Y₂MgRh₄Si₃ (yttrium magnesium rhodium silicide) [P4̄m2]; r2SCAN meta-GGA; mean Bader charge (Y): 1.80 e; mean Bader charge (Mg): 1.55 e; mean Bader charge (Rh): -1.47 e; mean Bader charge (Si): 0.24 e
Ba₃YTc₂O₉ (barium yttrium technetium oxide) [P6₃/mmc]; r2SCAN meta-GGA; mean Bader charge (Ba): 1.60 e; mean Bader charge (Y): 2.19 e; mean Bader charge (Tc): 2.13 e; mean Bader charge (O): -1.25 e
Sc-Ni-Ga compound Sc₅Ni₄Ga [P4/mmm]; r2SCAN meta-GGA; mean Bader charge (Sc): 1.47 e; mean Bader charge (Ni): -1.51 e; mean Bader charge (Ga): -1.32 e
Ba₂V₂O₅ (barium vanadium oxide) [P4/mmm]; r2SCAN+U; mean Bader charge (Ba): 1.51 e; mean Bader charge (V): 1.86 e; mean Bader charge (O): -1.35 e
TiCrPd14 [P4/mmm]; r2SCAN meta-GGA; mean Bader charge (Ti): 1.62 e; mean Bader charge (Cr): 1.05 e; mean Bader charge (Pd): -0.19 e
Ca-Ni-Cu compound CaNiCu [Cm]; r2SCAN meta-GGA; mean Bader charge (Ca): 1.33 e; mean Bader charge (Ni): -0.72 e; mean Bader charge (Cu): -0.62 e
Sc-Pd-Zn compound Sc₃Pd₅Zn [P6₃/mcm]; r2SCAN meta-GGA; mean Bader charge (Sc): 1.65 e; mean Bader charge (Pd): -1.01 e; mean Bader charge (Zn): 0.10 e
Ba₄Nb₂WO₁₂ (barium niobium tungsten oxide) [R3m]; r2SCAN meta-GGA; mean Bader charge (Ba): 1.62 e; mean Bader charge (Nb): 2.79 e; mean Bader charge (W): 3.06 e; mean Bader charge (O): -1.26 e
SrMg2Cu2 [I4/mmm]; r2SCAN meta-GGA; mean Bader charge (Sr): 1.34 e; mean Bader charge (Mg): 1.24 e; mean Bader charge (Cu): -1.91 e
Ga₆Cr₄Se₁₅ (gallium chromium selenide) [Cm]; r2SCAN meta-GGA; mean Bader charge (Ga): 1.08 e; mean Bader charge (Cr): 1.27 e; mean Bader charge (Se): -0.77 e
GaZr₃N₂ (gallium zirconium nitride) [P6₃/mmc]; r2SCAN meta-GGA; mean Bader charge (Ga): -1.13 e; mean Bader charge (Zr): 1.68 e; mean Bader charge (N): -1.95 e
ZrTiCSe [P6₃mc]; r2SCAN meta-GGA; mean Bader charge (Zr): 1.75 e; mean Bader charge (Ti): 1.61 e; mean Bader charge (C): -2.13 e; mean Bader charge (Se): -1.24 e